Calculated properties

KBa5Hf4RuTcO18 (P2/m) | r2SCAN | volume 13.9 Å³ per atom